First-principles data

DFT (r2SCAN) predicts that Y3CS2 in #71 has an interband ε_2 at 0.5 eV of 7.1, an interband ε_2 at 0.75 eV of 1.2, an interband ε_2 at 1 eV of 0.27, an interband ε_2 at 1.25 eV of 0.13, an interband ε_2 at 1.5 eV of 0.27 and an interband ε_2 at 2 eV of 3.3.

DFT (r2SCAN) gives MnPd6Au3 in #55 a formation enthalpy of -0.2 eV per atom.

r2SCAN+U+rVV10 shifted to the HSE06 gap predicts that Sr3MnBr8 in #21 has a n(0) of 1.72, a clamped-ion dielectric permittivity ε(∞) of 2.95, a RI at 589 nm of 1.75, a long-wavelength birefringence of 0.018, an optical anisotropy Δn (589 nm) of 0.020 and a V_d of 34.

HSE06+D3(BJ) gives LiO2Br in P42/ncm (on the lattice of LiO2Cl) a theoretical band gap E_g of 2.8 eV.

DFT (r2SCAN) gives C15 ScAl2 in Fd-3m an interband ε_2 at 3 eV of 13 and an interband ε_2 at 5 eV of 9.6.

r2SCAN+U predicts that NiPaF6 in #225 has a V/N of 18 Å3/atom.

r2SCAN+rVV10 predicts that Np(HF2)F4 in #12 has a formation enthalpy of -3.1 eV per atom.

r2SCAN+rVV10 gives ZrAg4As3 in R-3m a formation enthalpy of -0.2 eV per atom.